We ran HSE06 with spin–orbit coupling on half-Heusler RhSbZr and found that its S (undoped, τ ∝ 1/DOS, 900 K) is 614 μV/K.

We ran r2SCAN+rVV10 on F5O2Ta (Imm2) and found that its Vzz(Ta) is 60.2 ×10²¹ V/m², its ηQ(Ta) is 0.01, its abs(CQ) for Ta is 4613 MHz and its highest ν_NQR(Ta) is 988 MHz.